Computed values

When TiFeIr2 (Fm-3m) is calculated with r2SCAN, the net moment per formula unit is 4.27 μB.
We ran r2SCAN+rVV10 on Zr2TiN3 (Immm) and found that its net moment per formula unit is 0.00 μB.
When Fe9Be9AlSi8 (I4mm) is calculated with r2SCAN, the net moment per formula unit is 0.00 μB.
We ran r2SCAN on Hf2Pt (I4/mmm) and found that its net moment per formula unit is 0.00 μB.
When clinopyroxene CaFeSi2O6 is calculated with r2SCANh, the net moment per formula unit is 4.0 μB.
We ran HSE06 on BaTiO3 (R-3) and found that its net moment per formula unit is 0.00 μB.
When Mn3MoN4 (P-43m) is calculated with r2SCAN, the net moment per formula unit is 0.00 μB.
We ran LDA on MnCdSb2S2 (Pm) (remark: another spin order may be lower) and found that its net moment per formula unit is 1.99 μB.
We ran r2SCAN on CoCu8 (I4/mmm) (remark: other calculations of this phase find no net moment) and found that its net moment per formula unit is 1.74 μB.
We ran PBE on Tl2VCS (P-6m2) (remark: another spin order may be lower) and found that its net moment per formula unit is 0.95 μB.
We ran r2SCAN+rVV10 on CdZn4Te5 (I-4m2) and found that its net moment per formula unit is 0.00 μB.
We ran r2SCAN+U on Na3Sc3VO8 (R-3m) and found that its net moment per formula unit is 1.00 μB.